At the r²SCAN level, PtGa3 intermetallic (space group Cmcm, No. 63) (remark: metallic, and in good metals electrons carry most of the heat) shows a K/G of 3.00, a longitudinal sound velocity v_L of 4.09 km s⁻¹, a transverse sound velocity of 1.97 km s⁻¹, an average sound speed v_avg of 2.21 km s⁻¹, a Debye temperature θ_D of 258 K and an amorphous limit of the lattice thermal conductivity of 0.68 W/m-K.
At the r2SCAN with spin–orbit coupling level, mobile electrons in palladium gold fluoride (PdAu2F6) (space group P-1, No. 2) (remark: The undoped crystal's own electrons and holes change the coefficient by 10 μV/K or more up to 10¹⁹ per cm³ at 600 K and up to 10²⁰ at 900 K, and the second set's often at heavier doping and lower temperature too. Those values hang on the gap, and on giving electrons and holes the same relaxation time. r2SCAN usually makes a gap too narrow. HSE06 gives these bands a gap of 1.90 eV) shows a peak τ-scaled power factor σS²/τ at 300 K of 17 ×10¹⁰ W/(m K² s), a peak τ-scaled power factor σS²/τ at 600 K of 34 ×10¹⁰ W/(m K² s) and a peak τ-scaled power factor σS²/τ at 900 K of 42 ×10¹⁰ W/(m K² s).